Bi₃Sb₂Te₂ (space group C2/m, no. 12)
functional: r2SCAN+rVV10
density of states at the Fermi level: 0.25 per eV per atom

Ba₂Ag₄In₃Sn (space group P4̄m2, no. 115)
functional: r2SCAN
density of states at the Fermi level: 0.54 per eV per atom

Ca₃LaPt₄ (space group P4/mmm, no. 123)
functional: r2SCAN
density of states at the Fermi level: 0.31 per eV per atom

La₂YMgC (space group P4/mmm, no. 123)
functional: r2SCAN
density of states at the Fermi level: 0.87 per eV per atom

Ta₆FeGa₂ (space group P6̄2m, no. 189)
functional: r2SCAN
density of states at the Fermi level: 0.45 per eV per atom

ScNi₂Ga (space group P6₃/mmc, no. 194)
functional: r2SCAN
density of states at the Fermi level: 0.71 per eV per atom

LiMn₃S₄F₂ (space group P3̄m1, no. 164)
functional: r2SCAN+rVV10
density of states at the Fermi level: 0.23 per eV per atom

La₂IrZn (space group Amm2, no. 38)
functional: r2SCAN
density of states at the Fermi level: 0.73 per eV per atom